Li5Cl4Br (I4/mmm) by PBEsol → unit-cell volume 340.2 Å³, number of atoms in the cell 20
tin carbide (Sn3C) (#166) by r2SCAN → unit-cell volume (hexagonal axes, 24 atoms) 564.7 Å³, volume per atom 23.53 Å³
Na2B8O13 (P21/c) by HSE06 → unit-cell volume (Z = 4) 999.1 Å³
Al2O3 (Pnma) by r2SCAN → unit-cell volume (Z = 4) 212.6 Å³
Ag2Al intermetallic (#225) by rSCAN → unit-cell volume 227.1 Å³, number of atoms in the cell 12
Hf2CuAl (P3m1) by SevenNet-0 (machine-learned potential) → unit-cell volume 73.96 Å³, number of formula units Z 1, volume per atom 18.49 Å³
BAl4Sb3As2 (R3m) by HSE06 → unit-cell volume (hexagonal axes) 748.0 Å³, number of atoms in the cell 30
tetragonal tungsten bronze Ba3Ta5O15 by r2SCAN → unit-cell volume 635.7 Å³, number of atoms in the cell 46